Simulation summary

Cs3SiF7 [P4/mbm] by r2SCAN => α_e 5.14, stabilisation energy of the electron polaron 153 meV, polaron effective mass m*_p (electron) 1.9 mₑ, mean energy of the longitudinal polar phonons 28 meV
Tb3WO6(BO3) [P63] by r2SCAN => α_e 4.27, stabilisation energy of the electron polaron 300 meV, polaron effective mass m*_p (electron) 8.2 mₑ, mean energy of the longitudinal polar phonons 66 meV
kurgantaite (SrCaB5O9Cl·H2O) by r2SCAN => α_e 3.82, stabilisation energy of the electron polaron 186 meV, polaron effective mass m*_p (electron) 1.3 mₑ, α_h 11.8, mean energy of the longitudinal polar phonons 46 meV
BaBi2F8 [C2/m] by r2SCAN => α_e 5.69, α_h 6.49, mean energy of the longitudinal polar phonons 47 meV
ZrPdBa2O6 [Fm-3m] by r2SCAN => α_e 1.21, stabilisation energy of the electron polaron 82 meV, polaron effective mass m*_p (electron) 0.58 mₑ, α_h 3.11, polaron binding energy E_p (holes) 218 meV, polaron-renormalised hole mass 6.9 mₑ
LiDyP4O12 [C2/c] by r2SCAN => α_e 2.44, stabilisation energy of the electron polaron 172 meV, polaron effective mass m*_p (electron) 0.86 mₑ, α_h 12.5, mean energy of the longitudinal polar phonons 68 meV
ScK3Si2O7 [P6_3/mmc] by r2SCAN => α_e 3.02, stabilisation energy of the electron polaron 200 meV, polaron effective mass m*_p (electron) 1.2 mₑ, α_h 5.84, mean energy of the longitudinal polar phonons 64 meV
hexagonal Li2O2 [P63/mmc] by r2SCAN => α_e 3.54, stabilisation energy of the electron polaron 275 meV, α_h 7.45, mean energy of the longitudinal polar phonons 72 meV
OsSr2H6 [Fm-3m] by r2SCAN => α_e 2.82, stabilisation energy of the electron polaron 94 meV, polaron effective mass m*_p (electron) 1.4 mₑ, α_h 10.0, mean energy of the longitudinal polar phonons 32 meV
BaLiPO4 [P31c] by r2SCAN => α_e 3.60, stabilisation energy of the electron polaron 171 meV, polaron effective mass m*_p (electron) 1.3 mₑ, α_h 7.58, mean energy of the longitudinal polar phonons 45 meV
zinc blende BePo by r2SCAN => α_e 0.163, stabilisation energy of the electron polaron 9.3 meV, polaron effective mass m*_p (electron) 0.37 mₑ, α_h 0.162, polaron binding energy E_p (holes) 9.3 meV, polaron-renormalised hole mass 0.40 mₑ
TaTeO5 [P1] by r2SCAN => α_e 2.27, stabilisation energy of the electron polaron 167 meV, α_h 3.58, polaron binding energy E_p (holes) 269 meV
MoCaO4 [C2/m] by r2SCAN => α_e 4.74, stabilisation energy of the electron polaron 288 meV, polaron effective mass m*_p (electron) 8.3 mₑ, α_h 12.8, mean energy of the longitudinal polar phonons 57 meV
wurtz-stannite GaCd2AgSe4 [Pmn2_1] by r2SCAN+rVV10 and r2SCAN => α_e 0.326, stabilisation energy of the electron polaron 8.2 meV, polaron effective mass m*_p (electron) 0.10 mₑ, polaron binding energy E_p (holes) 22 meV, mean energy of the longitudinal polar phonons 25 meV
Cu3La3Sb4 [I-43d] by r2SCAN => α_e 0.138, stabilisation energy of the electron polaron 2.3 meV, polaron effective mass m*_p (electron) 0.26 mₑ, α_h 0.263, polaron binding energy E_p (holes) 4.5 meV, polaron-renormalised hole mass 0.92 mₑ
V2O5 [C2/m] by r2SCAN+rVV10 and r2SCAN => α_e 2.54, stabilisation energy of the electron polaron 241 meV, α_h 3.00, polaron binding energy E_p (holes) 294 meV, mean energy of the longitudinal polar phonons 92 meV
Rb3OI [P63/mmc] by r2SCAN+rVV10 and r2SCAN => α_e 3.04, stabilisation energy of the electron polaron 75 meV, polaron effective mass m*_p (electron) 0.62 mₑ, α_h 10.1, mean energy of the longitudinal polar phonons 24 meV
In2BP3O12 [P63/m] by r2SCAN => α_e 2.33, stabilisation energy of the electron polaron 164 meV, polaron effective mass m*_p (electron) 0.90 mₑ, α_h 7.53, mean energy of the longitudinal polar phonons 68 meV
Ga2Se5 [I4/m] by r2SCAN+rVV10 and r2SCAN => α_e 0.686, stabilisation energy of the electron polaron 17 meV, polaron effective mass m*_p (electron) 0.26 mₑ, mean energy of the longitudinal polar phonons 24 meV
BaSO3 [Pm] by r2SCAN => α_e 8.65, mean energy of the longitudinal polar phonons 39 meV
CaHf2WO8 [Cmmm] by r2SCAN => α_e 2.75, stabilisation energy of the electron polaron 218 meV, polaron effective mass m*_p (electron) 2.0 mₑ, α_h 4.09, polaron binding energy E_p (holes) 332 meV, polaron-renormalised hole mass 6.9 mₑ
GaSiAsS [P3m1] by r2SCAN+rVV10 and r2SCAN => α_e 0.294, stabilisation energy of the electron polaron 12 meV, polaron effective mass m*_p (electron) 0.50 mₑ, α_h 0.329, polaron binding energy E_p (holes) 13 meV, polaron-renormalised hole mass 0.46 mₑ
Ca2SrBaSb2O [I4mm] by r2SCAN+rVV10 and r2SCAN => α_e 0.828, stabilisation energy of the electron polaron 22 meV, polaron effective mass m*_p (electron) 0.24 mₑ, α_h 1.08, polaron binding energy E_p (holes) 29 meV
Sc2O5Se [P2_1/c] by r2SCAN => α_e 3.71, stabilisation energy of the electron polaron 299 meV, polaron effective mass m*_p (electron) 6.0 mₑ, α_h 5.71, mean energy of the longitudinal polar phonons 76 meV